DFT results

the (502) Au1 Ga1 Sr1 surface [P213, cubic] was studied in r2SCAN (remark: perhaps lowered by a distortion), where its γ_surf equals 0.8 J/m2.
Within r2SCAN, the (101) Si1 Te4 Zn2 surface [I-4, tetragonal] (remark: may be polar) is found to have a γ_surf of 0.4 J/m2.
the (101) Ba1 F1 Sb1 Zn1 surface [P4/nmm, tetragonal] was studied in r2SCAN+rVV10, where its γ_surf equals 0.6 J/m2.
the (10-10) O1 Zr3 surface [P6322, hexagonal] (Zr2O-terminated, with 2 Zr beneath) was studied in r2SCAN, where its γ_surf equals 2.0 J/m2.